{"compound": "ytterbium manganese fluoride (YbMnF₆)", "space_group": "P-1, triclinic", "method": "r²SCAN+U", "ΔEf [eV/atom]": -3.40}
{"compound": "Hf2V2FeRuNi2", "space_group": "Pmm2", "system": "2 + 2 superlattice", "method": "PET-OMat-S (machine-learned potential)", "ΔEf [eV/atom]": -0.26}
{"compound": "ZrGeSi₂O₈", "space_group": "P3, trigonal", "method": "r²SCAN+rVV10", "remark": "doubtful: it includes the strain energy of another functional's geometry", "ΔEf [eV/atom]": -2.80}
{"compound": "sodium manganese iodide (Na₅MnI₈)", "space_group": "Cmmm, orthorhombic", "method": "r²SCAN+U+rVV10", "ΔEf [eV/atom]": -1.17}
{"compound": "KNaBeF4", "space_group": "P21/m", "method": "DFT-r2SCAN", "ΔEf [eV/atom]": -3.27}
{"compound": "FeCuP", "space_group": "P4/nmm", "method": "DFT-r2SCAN", "ΔEf [eV/atom]": -0.18}
{"compound": "Sc₂Hf₄GeSe₁₂", "space_group": "C2/m, monoclinic", "method": "DFT-r2SCAN", "ΔEf [eV/atom]": -1.49}
{"compound": "magnesium mercury tin arsenide (MgHgSn₂As₄)", "space_group": "I-4, tetragonal", "method": "r²SCAN+rVV10", "ΔEf [eV/atom]": -0.22}